Simulation summary

Cs$_{4}$H$_{2}$ClF (Imma) / r²SCAN+rVV10 / energy spacing of the two uppermost valence bands: 0.00 eV
LiMo$_{6}$Cl$_{13}$ (P$\bar{1}$) / r²SCAN+U / energy spacing of the two uppermost valence bands: 0.00 eV
ZnCrO$_{4}$ (Cmcm) / DFT (r2SCAN) / energy spacing of the two uppermost valence bands: 0.08 eV
Rb$_{2}$ZrW$_{3}$O$_{12}$ (C2) / DFT (r2SCAN) / energy spacing of the two uppermost valence bands: 0.00 eV
C8H24N4P4 (I41/a) / r²SCAN+rVV10 / energy spacing of the two uppermost valence bands: 0.06 eV
CaAlCl$_{5}$ (C2/c) / r²SCAN+rVV10 / energy spacing of the two uppermost valence bands: 0.00 eV
CaPdF6 (R-3) / DFT (r2SCAN) / energy spacing of the two uppermost valence bands: 0.00 eV
KAg$_{2}$TaSe$_{4}$ (Ama2) / r²SCAN+rVV10 / energy spacing of the two uppermost valence bands: 0.07 eV
Ra3In2UO9 (P-3m1) / DFT (r2SCAN) / energy spacing of the two uppermost valence bands: 0.00 eV
La2ScAlS6 (P21/c) / DFT (r2SCAN) / energy spacing of the two uppermost valence bands: 0.04 eV
SrAgPaS$_{4}$ (Imma) / r²SCAN+rVV10 / energy spacing of the two uppermost valence bands: 0.54 eV
C$_{12}$H$_{8}$FeN$_{2}$ (P2$_{1}$/m) / r²SCAN+rVV10 / energy spacing of the two uppermost valence bands: 0.00 eV
CsBaAs (Pnma) / r²SCAN+rVV10 / energy spacing of the two uppermost valence bands: 0.00 eV
Sr$_{3}$InAs$_{3}$ (Pnma) / r²SCAN+rVV10 / energy spacing of the two uppermost valence bands: 0.00 eV
KSbP2Se6 (P21) / r²SCAN+rVV10 / energy spacing of the two uppermost valence bands: 0.02 eV
MgIn$_{2}$Te$_{2}$Se$_{2}$ (C2) / r²SCAN+rVV10 / energy spacing of the two uppermost valence bands: 0.18 eV
SiHTe (C2/m) / r²SCAN+rVV10 / energy spacing of the two uppermost valence bands: 0.48 eV
RbK2ZnCl5 (I4/mcm) / r²SCAN+rVV10 / energy spacing of the two uppermost valence bands: 0.03 eV
YTiNbO$_{6}$ (P$\bar{3}$1c) / DFT (r2SCAN) / energy spacing of the two uppermost valence bands: 0.00 eV
Fr$_{3}$IrH$_{6}$ (Fm$\bar{3}$m) / DFT (r2SCAN) / energy spacing of the two uppermost valence bands: 0.00 eV
ordered Cs$_{1.5}$Rb$_{0.5}$HgSn (Pm) / DFT (r2SCAN) / energy spacing of the two uppermost valence bands: 0.50 eV
Li$_{2}$CaThTe$_{4}$ (P2/m) / r²SCAN+rVV10 / energy spacing of the two uppermost valence bands: 0.11 eV
Bi$_{7}$Nb$_{3}$O$_{18}$ (P1) / DFT (r2SCAN) / energy spacing of the two uppermost valence bands: 0.04 eV
SrB2C2 (I4/mcm) / DFT (r2SCAN) / energy spacing of the two uppermost valence bands: 0.43 eV